First-principles data

WMo2Te6 [P-6m2] was studied in r2SCAN+rVV10, where its calculated volume deformation potential of the minimum direct band gap equals -1.09 eV and its incompressibility K equals 29.6 GPa.
Ho3Pt2Ga9 [Immm] was studied in r2SCAN, where its single-crystal elastic constant C11 equals 180 GPa, its single-crystal elastic constant C12 equals 61.9 GPa, its single-crystal elastic constant C13 equals 66.4 GPa, its single-crystal elastic constant C22 equals 149 GPa, its single-crystal elastic constant C23 equals 64.0 GPa and its single-crystal elastic constant C33 equals 208 GPa.
LaRh2Ge2 [I4/mmm] was studied in r2SCAN, where its B0 equals 125 GPa.
BaScRhO6 [P-31c] (under biaxial strain of -3% in the (0001) plane) was studied in r2SCAN, where its maximum spin magnetic moment on a single atom equals 1.026 Bohr magnetons, its strain energy per atom equals 15.35 meV atom⁻¹ and its avg. in-plane stress (+ = tension) equals -5.080 GPa.